DFT results

cubic Cr4AlMnS8 (space group F-43m, no. 216)
functional: r2SCAN meta-GGA
highest phonon frequency: 402 cm-1
mean phonon frequency: 246 cm-1
Debye temperature of the mean phonon frequency: 472 K
widest phonon gap: 22 cm-1
zero point energy: 45.7 meV/atom
isochoric specific heat at 298 K: 0.563 J/(g K)

tetragonal VYSrBaO6 (space group I-4, no. 82), on the lattice of BaSrYTaO6
functional: HSE06+BSE
binding energy of the lowest direct exciton: 0.893 eV

cubic Be5Co (space group F-43m, no. 216)
functional: r2SCAN meta-GGA
field gradient Vzz (Co): 0.00 ×10²¹ V/m²

hexagonal AlNb3C2 (space group P63/mmc, no. 194)
functional: linear response in r²SCAN
electron-phonon coupling λ in r2SCAN: 0.40

Pt2Pd5 (space group C2/m), -2% biaxial strain in the (001) plane
functional: r2SCAN meta-GGA
longest distance from Pd to its first shell of neighbours: 2.859 Å
strain normal to the (001) plane: 3.020 %

rhombohedral Pa2AgLiO6 (space group R3, no. 146)
functional: r2SCAN meta-GGA
electron mass (in the ab plane): 3.2 m_e
electron mass (along c): 2.4 m_e

kesterite-type SnCu2MgSe4
functional: PBEsol+D3(BJ)
energy of formation: -0.43 eV per atom

rhombohedral ordered Cs1.5K0.5O3 (space group R-3c, no. 167)
functional: r2SCAN meta-GGA
site moments (O): 0.22 μB

Im-3m Ta(100) on I4/mcm Ir3Si(001)
functional: r²SCAN+rVV10
work of separation: 5.91 J/m²
shortest distance across: 2.59 Å
contact potential: -1.44 eV

hexagonal Al3Hf2Mg (space group P63/mmc, no. 194)
functional: r2SCAN meta-GGA
interband ε2 (0.5 eV): 54
interband ε2 (0.75 eV): 36
interband ε2 (1 eV): 29
interband ε2 (1.25 eV): 29
interband ε2 (1.5 eV): 29
interband ε2 (2 eV): 27

orthorhombic SrKP (space group Pnma, no. 62)
functional: r²SCAN+rVV10
energy above hull: 0.0 meV/atom
cohesive energy: 3.07 eV/atom
density: 2.78 g/cm³

Bi2O2Te (101) (I4/mmm)/GaP (110) (F-43m)
functional: r²SCAN+rVV10 with HSE06 band edges
valence offset (film less substrate): 0.480 eV
conduction offset (film less substrate): -1.53 eV

(110) tetragonal SnTa8 surface (space group I4/mmm, no. 139), 20.8 Å film
functional: r²SCAN+SOC
density of states within about 0.2 eV of the Fermi level: 1.039 states/eV per atom

U2SeS (space group R-3m)
functional: r2SCAN meta-GGA
mean Bader charge (U): 1.53 e
mean Bader charge (Se): -1.43 e
mean Bader charge (S): -1.63 e

orthorhombic Al2Ta3Si4 (space group Fddd, no. 70)
functional: r2SCAN meta-GGA
shear modulus: 123 GPa
Young's modulus: 301 GPa

(1-10) triclinic SnZnCu2Se3S surface (space group P1, no. 1), CuSe-terminated, with ZnSe beneath, from the bulk band edges
functional: HSE06 hybrid DFT
surface ionization energy: 6.16 eV

monoclinic Rh7Y3Si4 (space group C2/m, no. 12)
functional: r2SCAN meta-GGA
absorption of a small sphere in water (400 to 700 nm): 15 μm²/μm³
absorption of a small sphere in water (700 to 1350 nm): 4.6 μm²/μm³

cubic Pu3CaRb4O12 (space group Im-3m, no. 229)
functional: r²SCAN+U
energy of formation: -2.61 eV per atom

W5Si3 (100) (I4/mcm)/PbS (100) (Fm-3m) interface
functional: r²SCAN+rVV10
shortest distance across: 2.37 Å

monoclinic Hg2MgTe3 (space group Cc, no. 9)
functional: r²SCAN+rVV10 and r²SCAN
largest longitudinal e: 0.12 C/m²
largest longitudinal d: 3.3 pC/N
largest shear d: 7.2 pC/N
size of hydrostatic d: 0.2 pC/N
largest longitudinal g: 24.3 mV m/N
largest thickness coupling k2: 0.2 %

triclinic MoBrCl3 (space group P-1, no. 2)
functional: r²SCAN+U+rVV10
field gradient Vzz (Mo): 14.6 ×10²¹ V/m²
field gradient's asymmetry (Mo): 0.41
quadrupole coupling size (Mo): 7.78 MHz
highest NQR line (Mo): 2.26 MHz
field gradient Vzz (Br): -32.7 ×10²¹ V/m²
field gradient's asymmetry (Br): 0.26

monoclinic Fe2NaKCl8 (space group C2/m, no. 12)
functional: r²SCAN+U+rVV10
Curie Weiss temperature: -6.5 K

tetragonal IrRh3La2Ge4 (space group P-4m2, no. 115)
functional: r2SCAN meta-GGA
mean Bader basin volume (La): 20.6 Å³
mean Bader basin volume (Rh): 19.7 Å³
mean Bader basin volume (Ir): 21.9 Å³
mean Bader basin volume (Ge): 15.9 Å³

monoclinic HgSr2O2I2 (space group C2/m, no. 12)
functional: r²SCAN+rVV10
electron density of states mass: 0.44 m_e
effective density of conduction states at 300 K: 7.3e+18 per cm³
distance to the next conduction band: 1.65 eV
hole mass: 1.0 m_e
hole density of states mass: 1.6 m_e
effective density of valence states at 300 K: 5.1e+19 per cm³